| Compound | Symmetry | System | Method | Remark | Result |
|---|---|---|---|---|---|
| MnP-type ruthenium monophosphide | - | external pressure of 12 GPa | PBEsol | - | R at 589 nm 46.36 %; n at 589 nm 4.034; optical extinction coefficient at a wavelength of 589 nm 2.177; n at 193 nm 2.687; optical extinction coefficient at a wavelength of 193 nm 2.676 |
| tetragonal molybdenum iron boride | P4/mbm, No. 127 | - | PBEsol | - | R at 589 nm 57.76 %; n at 589 nm 3.712; n at 193 nm 1.782 |
| tetragonal intermetallic PtRu8 | I4/mmm, No. 139 | lattice fixed to that of PtNi8 | r²SCAN | - | R at 589 nm 76.47 %; n at 589 nm 3.347; optical extinction coefficient at a wavelength of 589 nm 6.164; n at 193 nm 0.591; optical extinction coefficient at a wavelength of 193 nm 3.070 |
| Ti4NbGa3 | I4/mmm | - | PBEsol | - | R at 589 nm 58.85 %; n at 589 nm 3.936; optical extinction coefficient at a wavelength of 589 nm 3.728; n at 193 nm 1.298; optical extinction coefficient at a wavelength of 193 nm 2.354 |
| tetragonal calcium iron oxide CaFeO2 | P4/mmm, No. 123 | - | r²SCAN | doubtful: two programs disagree under PBEsol | R at 589 nm 17.55 %; optical extinction coefficient at a wavelength of 589 nm 0.859; optical extinction coefficient at a wavelength of 193 nm 0.767 |
| TaAg3 | P4/mmm | - | SCAN | - | R at 589 nm 58.92 %; n at 589 nm 2.845; optical extinction coefficient at a wavelength of 589 nm 3.594; n at 193 nm 1.199; optical extinction coefficient at a wavelength of 193 nm 1.943 |
| tetragonal intermetallic Y3PdCd2 | P4/mmm, No. 123 | - | PBEsol | - | R at 589 nm 48.63 %; n at 589 nm 2.186; optical extinction coefficient at a wavelength of 589 nm 2.622; n at 193 nm 1.027; optical extinction coefficient at a wavelength of 193 nm 2.038 |
| D019 Ti3Sn | P63/mmc, No. 194 | - | WC | - | R at 589 nm 53.49 %; n at 589 nm 3.084; optical extinction coefficient at a wavelength of 589 nm 3.138; n at 193 nm 1.306; optical extinction coefficient at a wavelength of 193 nm 2.451 |
| trigonal Mn2MoS2Se4 | P3m1, No. 156 | - | r2SCAN+rVV10 | - | R at 589 nm 37.47 %; n at 589 nm 3.464; optical extinction coefficient at a wavelength of 589 nm 1.494; n at 193 nm 1.508; optical extinction coefficient at a wavelength of 193 nm 1.753 |
| tetragonal intermetallic Co5Pt4 | I4/mmm, No. 139 | - | r²SCAN | - | R at 589 nm 68.55 %; n at 589 nm 2.657; n at 193 nm 1.287; optical extinction coefficient at a wavelength of 193 nm 1.635 |
| orthorhombic intermetallic Pt5Au | Cmmm, No. 65 | lattice fixed to that of Pt5Ni | PBEsol | - | R at 589 nm 75.78 %; n at 589 nm 2.095; optical extinction coefficient at a wavelength of 589 nm 5.003; n at 193 nm 1.352; optical extinction coefficient at a wavelength of 193 nm 1.340 |
| B5N3As2 | Imm2 | - | mBEEF | - | R at 589 nm 22.07 %; optical extinction coefficient at a wavelength of 589 nm 0.030; n at 193 nm 3.442; optical extinction coefficient at a wavelength of 193 nm 1.516 |